Co$_2$FeTi (P4/mmm); r2SCAN + SOC; cobalt orbital moment m$_{orb}$ for S ∥ c 0.050 Bohr magnetons; m$_L$(Co) with spins along the a direction 0.051 Bohr magnetons